{"formula": "monoclinic Sr3LaAgMn2O9", "sg": "Cc", "xc": "r2SCAN+U", "conventional cell volume [Å³]": 848.6, "number of formula units Z": 4, "volume per atom [Å³]": 13.26}
{"formula": "monoclinic Y6Sb5Te", "sg": "C2/m", "xc": "r2SCAN", "conventional cell volume [Å³]": 715.9, "number of formula units Z": 2}
{"formula": "CaCu3Ga2Sb2O12", "sg": "Pn-3", "xc": "r2SCAN", "conventional cell volume [Å³]": 414.8, "number of formula units Z": 2}
{"formula": "rhombohedral BaSr2V2O8", "sg": "R-3m", "xc": "PBE+U", "conventional cell volume (hexagonal axes) [Å³]": 591.2, "number of atoms in the cell": 39}
{"formula": "cubic Cs2KRhCl6", "sg": "Fm-3m", "xc": "MACE-MPA-0 (machine-learned potential)", "conventional cell volume (Z = 4) [Å³]": 1272}
{"formula": "orthorhombic YCo5", "sg": "Cmmm", "xc": "r2SCAN", "conventional cell volume (12 atoms) [Å³]": 166.4}
{"formula": "CaAu3Sn2", "sg": "C2/m", "xc": "r2SCAN", "conventional cell volume (Z = 4) [Å³]": 530.6}
{"formula": "monoclinic Ga3Se2S", "sg": "Cm", "xc": "PET-MAD-S 1.6+D3(BJ) (machine-learned potential)", "conventional cell volume [Å³]": 561.1, "number of formula units Z": 4}
{"formula": "orthorhombic Ca3InGa", "sg": "Cmcm", "xc": "r2SCAN", "conventional cell volume (Z = 4) [Å³]": 593.2}
{"formula": "trigonal PtSeS", "sg": "P3m1", "xc": "rev-vdW-DF2", "conventional cell volume (Z = 1) [Å³]": 59.70}
{"formula": "Ta2VCN2", "sg": "Pm", "xc": "r2SCAN+SOC", "conventional cell volume [Å³]": 65.17, "number of atoms in the cell": 6}
{"formula": "monoclinic OsRu3As8", "sg": "C2/m", "xc": "PBEsol", "conventional cell volume [Å³]": 398.7, "number of formula units Z": 2, "volume per atom [Å³]": 16.61}
{"formula": "NaCl-type ZnS", "xc": "PBEsol", "conventional cell volume [Å³]": 126.1, "number of formula units Z": 4}
{"formula": "rock-salt PbSe", "xc": "r2SCAN", "conventional cell volume (8 atoms) [Å³]": 235.9}
{"formula": "cubic RaTe", "sg": "Fm-3m", "xc": "HSE06", "conventional cell volume (8 atoms) [Å³]": 378.8}
{"formula": "orthorhombic NbW2Si6", "sg": "C222", "xc": "PBE", "conventional cell volume [Å³]": 250.8, "number of atoms in the cell": 18, "volume per atom [Å³]": 13.93}
{"formula": "Li2WO4-IV", "sg": "C2/c", "xc": "HSE06", "conventional cell volume [Å³]": 283.1, "number of atoms in the cell": 28}
{"formula": "orthorhombic MoRh2", "sg": "Pnma", "xc": "PET-OMat-S (machine-learned potential)", "conventional cell volume (12 atoms) [Å³]": 173.5, "volume per atom [Å³]": 14.46}
{"formula": "WReS4", "sg": "P-6m2", "xc": "rev-vdW-DF2", "conventional cell volume [Å³]": 106.8, "number of formula units Z": 1}
{"formula": "tetragonal ScO2", "sg": "I41/amd", "xc": "r2SCAN", "conventional cell volume [Å³]": 166.7, "number of formula units Z": 4}
{"formula": "monoclinic Bi2HgBr4", "sg": "C2/m", "xc": "r2SCAN+D4", "conventional cell volume (Z = 2) [Å³]": 466.2, "volume per atom [Å³]": 33.30}
{"formula": "monoclinic TiPtSe4", "sg": "P2/m", "xc": "rev-vdW-DF2", "conventional cell volume (6 atoms) [Å³]": 129.9}
{"formula": "hexagonal RaPd6Ga4", "sg": "P-6m2", "xc": "r2SCAN", "conventional cell volume (Z = 1) [Å³]": 192.1}
{"formula": "monoclinic CoNiC2", "sg": "Pm", "xc": "r2SCAN", "conventional cell volume [Å³]": 31.62, "number of formula units Z": 1}